Calculated properties

Within r²SCAN, WTiSi<sub>2</sub> in #26 is found to have a cell volume V (Z = 2) of 114.4 Å³.